r²SCAN+rVV10 predicts that indium monosulfide (R3m, no. 160) (calculated at 300 K) has a κL of 11 W/(m K), a lattice contribution to thermal conductivity in the isotopically pure limit of 11 W/(m K), a lattice contribution to the thermal conductivity with 100 nm grains of 5.9 W/(m K), a lattice thermal diffusivity αL of 7.8 mm²/s, a constant-volume heat capacity of 1.45 MJ/(m³ K) and a heat-capacity-weighted mean anharmonic linewidth relative to frequency (%) of 0.67.

r²SCAN+rVV10 gives Au3TaTe4 (P-43m) (at 300 K) a κL of 1.9 W/(m K), a lattice contribution to thermal conductivity in the isotopically pure limit of 1.9 W/(m K), a lattice contribution to the thermal conductivity with 100 nm grains of 0.93 W/(m K), a lattice thermal diffusivity αL of 1.4 mm²/s, a constant-volume heat capacity of 1.34 MJ/(m³ K) and a heat-capacity-weighted mean anharmonic linewidth relative to frequency (%) of 2.9.

r2SCAN gives lanthanum disulfide (Pnma, no. 62) (calculated at 600 K) a κL of 1.5 W/(m K), a lattice contribution to thermal conductivity in the isotopically pure limit of 1.5 W/(m K), a lattice contribution to the thermal conductivity with 100 nm grains of 1.3 W/(m K), a lattice thermal diffusivity αL of 0.86 mm²/s, a constant-volume heat capacity of 1.74 MJ/(m³ K) and a heat-capacity-weighted mean anharmonic linewidth relative to frequency (%) of 3.8.

r²SCAN+rVV10 gives WMo3Te2Se6 (P3m1) (at 300 K) an a-axis lattice thermal conductivity of 40 W/(m K), a κL,b of 40 W/(m K) and a lattice part of the thermal conductivity along c of 1.2 W/(m K).

r2SCAN predicts that CuAl3Se5 (P1, no. 1) (calculated at 600 K) has a κL of 2.6 W/(m K), a lattice contribution to thermal conductivity in the isotopically pure limit of 2.6 W/(m K), a lattice contribution to the thermal conductivity with 100 nm grains of 1.5 W/(m K), a lattice thermal diffusivity αL of 1.5 mm²/s, a constant-volume heat capacity of 1.72 MJ/(m³ K) and a heat-capacity-weighted mean anharmonic linewidth relative to frequency (%) of 3.9.

r2SCAN gives BaPt(BO3)2 (R-3, no. 148) (calculated at 600 K) a κL of 3.6 W/(m K), a lattice contribution to thermal conductivity in the isotopically pure limit of 3.6 W/(m K), a lattice contribution to the thermal conductivity with 100 nm grains of 2.7 W/(m K), a lattice thermal diffusivity αL of 1.3 mm²/s, a constant-volume heat capacity of 2.81 MJ/(m³ K) and a heat-capacity-weighted mean anharmonic linewidth relative to frequency (%) of 3.0.

r²SCAN+U predicts that CaNi2O4 (P2/c, no. 13) (calculated at 600 K) has an a-axis lattice thermal conductivity of 3.3 W/(m K), a κL,b of 5.0 W/(m K) and a lattice part of the thermal conductivity along c of 3.0 W/(m K).

r²SCAN+rVV10 gives Cd2Br3F (C2/m, no. 12) (calculated at 300 K) a κL of 1.5 W/(m K), a lattice contribution to thermal conductivity in the isotopically pure limit of 1.5 W/(m K), a lattice contribution to the thermal conductivity with 100 nm grains of 1.2 W/(m K), a lattice thermal diffusivity αL of 1.0 mm²/s, a constant-volume heat capacity of 1.42 MJ/(m³ K) and a heat-capacity-weighted mean anharmonic linewidth relative to frequency (%) of 4.5.